Th3SbN3F3 in R3m, No. 160 by r2SCAN+rVV10 => volume of the unit cell (hexagonal axes, Z = 6) 1057 Å³
Pt4Cu5Al in P-1, No. 2 by MACE-MPA-0 (machine-learned potential) => volume of the conventional unit cell (Z = 1) 136.4 Å³
SrAuAs in Cmcm, No. 63 by PBEsol => unit cell volume 302.8 Å³, number of atoms in the cell 12
Hf7Al3B20 in P-6m2, No. 187 by r2SCAN => unit-cell volume 289.8 Å³, number of formula units Z 1
NbTaCo4 in F-43m, No. 216 by SevenNet-0 (machine-learned potential) => unit-cell volume 306.4 Å³, number of atoms in the cell 24, volume per atom 12.77 Å³
GdNi2 in Fd-3m, No. 227 by r2SCAN => unit cell volume 364.8 Å³, number of atoms in the cell 24
CsMgH2F in P4/mmm, No. 123 by r2SCAN => unit cell volume (Z = 1) 75.63 Å³
Tl2CuFeO5 in P-6m2, No. 187 by r2SCAN => unit-cell volume (Z = 1) 122.9 Å³
TlHgBr3 in Pm-3m, No. 221 by PET-OMAD-S (machine-learned potential) => unit-cell volume 162.5 Å³, number of atoms in the cell 5
Mg3LaY2Zn6In3 in C2, No. 5 by MACE-MPA-0 (machine-learned potential) => cell volume 655.5 Å³, number of formula units Z 2
Ba3Nb2HfO9 in P-3m1, No. 164 by PBEsol => conventional cell volume (Z = 1) 206.1 Å³, volume per atom 13.74 Å³
Ag4Al4S5O3 in P1, No. 1 by LDA => unit cell volume 271.8 Å³, number of atoms in the cell 16, volume per atom 16.99 Å³
Na3Li3Zn2NiO6 in P31m, No. 157 by PBEsol => unit-cell volume 161.3 Å³, number of formula units Z 1
YAuOS in R-3m, No. 166 by HSE06 => unit-cell volume (hexagonal axes) 416.4 Å³, number of atoms in the cell 24
AlNb2Mo in Immm by r2SCAN-L => cell volume (8 atoms) 135.3 Å³
Sc2HfN3 in P-3m1, No. 164 by r2SCAN => unit cell volume 68.52 Å³, number of atoms in the cell 6, volume per atom 11.42 Å³
Hf2Zr2CuAu in P4/mmm by r2SCAN => volume of the unit cell (6 atoms) 118.9 Å³
In(OH)3 (indium hydroxide) in R-3, No. 148 by r2SCAN+D4 => conventional cell volume (hexagonal axes, Z = 12) 755.2 Å³
C2Si3 in Cm by r2SCAN => unit cell volume 237.3 Å³, number of atoms in the cell 20, volume per atom 11.87 Å³
PtVCl6 in R-3 by r2SCAN+U => volume of the conventional unit cell (hexagonal axes, 24 atoms) 511.4 Å³
cubic perovskite magnesium metastannate by PBEsol => unit cell volume 65.72 Å³, number of formula units Z 1, volume per atom 13.14 Å³
WTi3O8 in C222 by PBEsol => unit cell volume 280.2 Å³, number of formula units Z 2
MnAgGa2 in P4/mmm, No. 123 by r2SCAN => unit cell volume 61.72 Å³, number of atoms in the cell 4
LuB2C2 in P4/mbm, No. 127 by PET-MAD-S 1.6 (machine-learned potential) => unit cell volume 97.65 Å³, number of formula units Z 2